Calculated properties

r2SCAN+DMFT at 600 K with no U on the anions and a fixed double counting run on DyFe4Te4 (Cmmm), double counting: fixed, bands: r2scan, kelvin: 600, wavelength: 5000 (remark: 4f levels left out) finished: paramagnet's gap in DMFT's optics = 0.0 eV, reflectance at 5000 nm by DMFT = 69 %, absorption coefficient at 5000 nm by DMFT = 13.6 per μm, weight of the conductivity under 0.5 eV by DMFT, as a share of the bands' = 28 %, solar absorptance of a flat surface by DMFT = 62 %, daylight transmittance of a metal's 10 nm film by DMFT = 45 %
r2SCAN+DMFT at 600 K with no U on the anions run on Li8Ti3TaN8 (P-3m1), double counting: following, bands: r2scan, kelvin: 600, wavelength: 5000 finished: paramagnet's gap in DMFT's optics = 0.0 eV, reflectance at 5000 nm by DMFT = 85 %, absorption coefficient at 5000 nm by DMFT = 24.0 per μm, weight of the conductivity under 0.5 eV by DMFT, as a share of the bands' = 92 %, solar absorptance of a flat surface by DMFT = 73 %, daylight transmittance of a metal's 10 nm film by DMFT = 71 %